Calculations on Co2PtCu8 (C2/m) with MACE-MPA-0 (machine-learned potential) yield a volume of the unit cell (22 atoms) of 269.4 Å³.
Calculations on Al₃InAs₄ (I4̄2m) with DFT (PBEsol) yield a volume of the unit cell of 385.4 Å³ and a number of formula units Z of 2.
Calculations on Mn₂MgAg₂O₆ (R3̄) with r2SCAN+U yield a volume of the unit cell (hexagonal axes, Z = 3) of 379.8 Å³.
Calculations on GaTl₂Mg₅ (I4/mcm) with DFT (r2SCAN) yield a volume of the unit cell of 705.6 Å³ and a number of formula units Z of 4.
With PET-OMAD-S (machine-learned potential), we obtain for Pt₅Mo (P2/m) a volume of the unit cell (Z = 1) of 89.75 Å³.
With DFT (PBE), we obtain for V₂Ta (P6₃/mmc) a volume of the unit cell (Z = 4) of 181.3 Å³ and a volume per atom of 15.11 Å³.
Calculations on PtSnO₄ (I4₁md) with MACE-MPA-0 (machine-learned potential) yield a volume of the unit cell (24 atoms) of 288.1 Å³.
With SevenNet-l3i5 (machine-learned potential), we obtain for zinc-blende SiGe a volume of the unit cell (8 atoms) of 174.9 Å³.
Calculations on MoNaK₂F₆ (Fm3̄m) with DFT (r2SCAN) yield a volume of the unit cell of 610.0 Å³ and a number of formula units Z of 4.
Calculations on Sn₂PdIr₂MnTi₂ (P4̄m2) with DFT (r2SCAN) yield a volume of the unit cell of 124.4 Å³ and a number of formula units Z of 1.
Calculations on Mn₂GeTe₄ (P4̄m2) with r2SCAN+rVV10 yield a volume of the unit cell of 211.4 Å³ and a number of atoms in the cell of 7.
Calculations on Cu2MgSnS4 (I-42m) with DFT (r2SCAN) yield a volume of the unit cell (16 atoms) of 329.8 Å³ and a volume per atom of 20.61 Å³.
With DFT (r2SCAN), we obtain for InNa₅O₄ (Pmmn) a volume of the unit cell of 304.2 Å³ and a number of atoms in the cell of 20.
Calculations on Mo₃S₂Te₄ (P3m1) with vdW-DF3-opt2 yield a volume of the unit cell of 204.0 Å³ and a number of atoms in the cell of 9.
Calculations on NaCs₃Te₄ (Immm) with DFT (r2SCAN) yield a volume of the unit cell (16 atoms) of 798.4 Å³ and a volume per atom of 49.90 Å³.
Calculations on CsSbS₂ (P2₁/c) with BEEF-vdW yield a volume of the unit cell (16 atoms) of 584.8 Å³ and a volume per atom of 36.55 Å³.
Calculations on RbO₃Br (R3m) with WC yield a volume of the unit cell (hexagonal axes, 15 atoms) of 253.7 Å³.
Calculations on RhRbCs₂Cl₆ (Fm3̄m) with DFT (r2SCAN) yield a volume of the unit cell (Z = 4) of 1273 Å³.
Calculations on PtLa₂Ge₃ (Pmm2) with r2SCAN+SOC yield a volume of the unit cell of 139.7 Å³ and a number of formula units Z of 1.
Calculations on TiZrGe2 (P-6m2) with DFT (PBEsol) yield a volume of the unit cell of 69.71 Å³ and a number of formula units Z of 1.
Calculations on PbCaTeO₆ (P312) with DFT (r2SCAN) yield a volume of the unit cell of 126.3 Å³ and a number of formula units Z of 1.
Calculations on Bi₄Pd₃Ce₃ (I4̄3d) with optB88-vdW yield a volume of the unit cell (Z = 4) of 1018 Å³ and a volume per atom of 25.45 Å³.
Calculations on V₂TiC (Cmcm) with hybrid DFT (HSE06) yield a volume of the unit cell (Z = 4) of 180.4 Å³ and a volume per atom of 11.27 Å³.
Calculations on C16H13N3 (P-1) with r2SCAN+rVV10 yield a volume of the unit cell (Z = 2) of 579.2 Å³ and a volume per atom of 9.050 Å³.